Calculated properties

Crystal; Symmetry; Theory; Result
HfZr2Ga3Al6; Fmmm; r2SCAN meta-GGA; conventional cell volume (48 atoms) 830.5 Å³
Ga3AlSb4; Cm; SevenNet-l3i5+D3(BJ) (machine-learned potential); conventional cell volume (16 atoms) 449.0 Å³
BeCdGeS4; I-4; MACE-MPA-0+D3(BJ) (machine-learned potential); "conventional cell volume 284.8 Å³; number of formula units Z 2"
TiO(SO4); Pnma; HSE06 hybrid DFT; conventional cell volume (28 atoms) 382.5 Å³
PdNiGe; P6_3/mmc; DFT (PBEsol); conventional cell volume (Z = 2) 79.55 Å³
RuCu4Al5; C2/m; HISS; "conventional cell volume (Z = 2) 281.1 Å³; volume per atom 14.06 Å³"
MgBi2Te4; R-3m; HSE06+D3; "conventional cell volume (hexagonal axes) 674.9 Å³; number of formula units Z 3"
Rb6O2ClBr; Cmmm; MACE-MPA-0 (machine-learned potential); "conventional cell volume 665.7 Å³; number of formula units Z 2"